Computed values

cubic Se4SnSr3 (Pm-3m, No. 221) / GGA-PBEsol / volume of the conventional unit cell 232.2 Å³ / number of atoms in the cell 8
hexagonal Al3CuLiNiZr3 (P-62c, No. 190) / r²SCAN / volume of the conventional unit cell (Z = 2) 297.9 Å³ / volume per atom 16.55 Å³
monoclinic BaK2Pb2Te4 (C2/m, No. 12) / PET-OMat-S (machine-learned potential) / cell volume (18 atoms) 749.6 Å³
cubic Cu2ZnZr (Fm-3m, No. 225) / PET-OMAD-S (machine-learned potential) / cell volume V (Z = 4) 229.5 Å³
orthorhombic C4Hf3Ti (Pmmm, No. 47) / r²SCAN / unit cell volume (8 atoms) 95.60 Å³
Na8Mg9Al6SiP16 (P1) / HSEsol / unit cell volume 818.8 Å³ / number of atoms in the cell 40
monoclinic Al2CaO4 (P21/m, No. 11) / r2SCANh / conventional cell volume 143.5 Å³ / number of formula units Z 2
hexagonal AlDy3FeS7 (P63, No. 173) / GGA-PBE / cell volume (24 atoms) 480.0 Å³
tetragonal K2LiNaSe2 (P-4m2, No. 115) / PET-MAD-S 1.6 (machine-learned potential) / unit-cell volume 160.6 Å³ / number of formula units Z 1 / volume per atom 26.76 Å³
cubic AlCuRh (F-43m, No. 216) / DFT-LDA / unit cell volume 173.2 Å³ / number of formula units Z 4 / volume per atom 14.44 Å³
β-NaS (P63/mmc) / CHGNet 0.3.0 (machine-learned potential) / unit-cell volume (8 atoms) 185.0 Å³
monoclinic CeCuNpS4 (P21/m, No. 11) / r²SCAN / conventional cell volume 294.4 Å³ / number of formula units Z 2
rhombohedral AuNi2Sn4 (R-3m, No. 166) / r2SCAN+rVV10 / conventional cell volume (hexagonal axes) 407.9 Å³ / number of atoms in the cell 21
monoclinic CdCu2SSe3Si (Cm, No. 8) / GGA-PBEsol / unit-cell volume 338.0 Å³ / number of formula units Z 2
GaAl3N4 (Imm2) / SevenNet-l3i5 (machine-learned potential) / unit cell volume (16 atoms) 165.5 Å³
Sn2CO6 (C2) / GGA-PBEsol / cell volume 212.1 Å³ / number of atoms in the cell 18
monoclinic FeMoPSb (Pm, No. 6) / GGA-PBE / unit cell volume 125.9 Å³ / number of formula units Z 2
orthorhombic GeN4Si2 (Imma, No. 74) / MACE-MPA-0 (machine-learned potential) / unit cell volume (Z = 4) 251.7 Å³
rhombohedral BiNaO6Ti2 (R32, No. 155) / HSE / unit cell volume (hexagonal axes) 337.5 Å³ / number of atoms in the cell 30
CaVB4 (P6/mmm) / r²SCAN / unit cell volume 58.03 Å³ / number of formula units Z 1
WRe2Os2 (R-3m) / r²SCAN / conventional cell volume (hexagonal axes) 219.9 Å³ / number of formula units Z 3
hexagonal CdHgSSe (P63mc, No. 186) / PET-OMat-S (machine-learned potential) / unit cell volume 227.5 Å³ / number of formula units Z 2
monoclinic Ca4NiO5 (P21/m, No. 11) / r2SCAN+U / volume of the unit cell 254.6 Å³ / number of atoms in the cell 20
B1 AsIn / r²SCAN / unit cell volume 184.0 Å³ / number of atoms in the cell 8
perovskite F3MnRb / PET-OMat-S (machine-learned potential) / unit cell volume (Z = 1) 80.17 Å³ / volume per atom 16.03 Å³
tetragonal Cd3Te4Zn (I-42m, No. 121) / GGA-PBEsol / volume of the unit cell (16 atoms) 515.4 Å³ / volume per atom 32.21 Å³
Ba3Sr3SSe3Te2 (Cm) / r2SCAN+SOC / volume of the conventional unit cell (24 atoms) 850.3 Å³
rhombohedral La2O11Ti4 (R3c, No. 161) / r²SCAN / conventional cell volume (hexagonal axes) 1152 Å³ / number of formula units Z 6
B2 AuCd (Pm-3m, No. 221) / GGA-PBEsol / cell volume V (2 atoms) 36.70 Å³
orthorhombic Co2N (Pnnm, No. 58) / r²SCAN / unit cell volume (Z = 2) 54.96 Å³
orthorhombic Se4Sr (Cmmm, No. 65) / HSE (remark: doubtful: it relaxed to a cell whose proportions differ from the given one's by over 8%) / unit cell volume 303.7 Å³ / number of atoms in the cell 10
ScPt3Al2 (P4/mmm) / OFR2 / unit-cell volume 91.72 Å³ / number of formula units Z 1